{"compound": "Fe5Si3", "space_group": "P63/mcm", "method": "r²SCAN", "resistivity times mean free path along worst axis [×10⁻¹⁶ Ω m²]": 40.9}